Formula; Space group; Case; Theory; Magnetic moment [μB per atom]
BaNiZn; P4/nmm, no. 129; -; r2SCAN+rVV10; 0.00
LaFeCo2; R-3m, no. 166; -; optPBE-vdW; 0.88
MoNi14Cu; P4/mmm, no. 123; -; r²SCAN; 0.46
Fe2HfIn; Pmma, no. 51; -; r²SCAN; 0.00
orthorhombic perovskite CaCoO3; -; -; r2SCAN+U; 0.00
Mn2Ga2Ge; P-3m1, no. 164; -; AM05; 0.74
paramontroseite VO2; Pnma, no. 62; +1.8% shear strain between [001] and [100]; r²SCAN; 0.33
Mn6SiGeC2; I-42m; +3% biaxial strain in the (001) plane; DFT-LDA; 1.10